{"compound": "Cu3Sc4Te8", "space_group": "Imm2", "method": "r2SCAN+rVV10", "resistivity times mean free path along worst axis [×10⁻¹⁶ Ω m²]": 49.6}
{"compound": "BaSrRhO4", "space_group": "I4mm", "method": "r2SCAN", "net moment [μB per atom]": 0.15}
{"compound": "MgPd15Bi4", "space_group": "P4/mmm", "method": "r2SCAN", "states at the Fermi level per eV per atom of its element (Pd 4d)": 0.32, "states at the Fermi level per eV per atom of its element (Bi 6s)": 0.037, "states at the Fermi level per eV per atom of its element (Bi 6p)": 0.60}
{"compound": "monoclinic NaMnO2", "system": "300 K", "method": "r2SCAN+U", "lattice thermal conductivity [W/(m K)]": 15, "isotopically pure lattice thermal conductivity [W/(m K)]": 15, "lattice thermal conductivity in 100 nm grains [W/(m K)]": 11, "lattice thermal diffusivity [mm²/s]": 4.8, "isochoric heat capacity [MJ/(m³ K)]": 3.04, "heat capacity weighted anharmonic linewidth percent of frequency": 2.4}
{"compound": "C2H8Li2N10O3", "space_group": "P-1", "method": "r2SCAN+rVV10", "elastic constant (C11) [GPa]": 35.9, "elastic constant (C12) [GPa]": 24.7, "elastic constant (C13) [GPa]": 26.1, "elastic constant (C22) [GPa]": 46.3, "elastic constant (C23) [GPa]": 29.6, "elastic constant (C33) [GPa]": 69.1}
{"compound": "KAgMnBr4", "space_group": "P21/m", "method": "r2SCAN+U+rVV10", "net moment [μB per atom]": 0.00}
{"compound": "Hg2ZnS3", "space_group": "Cmc21", "system": "antisite S on the Zn sublattice", "method": "r2SCAN with HSE06 band edges", "remark": "further charges may be stable", "zero phonon line (electron capture at charge +2) [eV]": 0.83, "relaxation energy (electron capture at charge +2) [eV]": 0.42, "mean phonon energy (electron capture at charge +2) [meV]": 23, "lower bound on the Huang Rhys factor (electron capture at charge +2)": 18.5, "classical barrier to nonradiative capture (electron capture at charge +2) [eV]": 0.09, "emission peak if radiative (electron capture at charge +2) [eV]": 0.40}
{"compound": "BeHg4Te5", "space_group": "I-4", "method": "PBEsol+SOC", "calculated band gap [eV]": 0.00}
{"compound": "Y2CuZn5", "space_group": "Cmcm", "method": "r2SCAN", "mean Bader charge (Y) [e]": 1.67, "mean Bader charge (Cu) [e]": -0.99, "mean Bader charge (Zn) [e]": -0.47}
{"compound": "Sc10Sn3Te3", "space_group": "P-62m", "method": "r2SCAN", "site moments (Sn) [μB]": -0.03}
{"compound": "tetragonal Ruddlesden-Popper Sr3Hf2O7", "space_group": "I4/mmm", "system": "(001)-oriented surface, O termination above Sr", "method": "r2SCAN", "empty surface states below conduction bottom [eV]": 0.45, "tensile surface stress averaged over directions [N/m]": 1.6}
{"compound": "Cmc21 Si2N2O (110)/Fm-3m Cu (100)", "method": "r2SCAN+rVV10", "remark": "an idealized interface; this method failed its lab check", "inverse interface capacitance with frozen ions [m²/F]": -1.9, "added equivalent oxide thickness with frozen ions [Å]": -0.7}
{"compound": "Li4PTe", "space_group": "P-1", "method": "r2SCAN shifted to the HSE06 gap", "refractive index at long wavelengths": 2.47, "electronic permittivity": 6.12, "refractive index at 589 nm": 2.80, "birefringence at long wavelengths": 0.385, "birefringence at 589 nm": 0.703, "onset of direct absorption at 1 per μm [eV]": 2.43}
{"compound": "GdPdAl", "space_group": "P-62m", "system": "155Gd Mössbauer spectrum", "method": "r2SCAN", "isomer shift against a source in SmPd3 (Gd) [mm/s]": 0.26, "quadrupole coupling (Gd) [mm/s]": -2.94, "field gradient Vzz (Gd) [×10²¹ V/m²]": -6.67, "field gradient's asymmetry (Gd)": 0.86}
{"compound": "Hf-Al-Zr-O glass (cation ratio Hf:Al:Zr = 51:36:13)", "method": "r2SCAN+rVV10", "remark": "a learned potential made the glass", "density [g/cm³]": 7.06}
{"compound": "Sb4O2S3", "space_group": "P-1", "method": "HSE06", "calculated least direct gap [eV]": 1.20, "calculated band gap with spin-orbit coupling [eV]": 1.19, "calculated least direct gap with spin-orbit coupling [eV]": 1.19}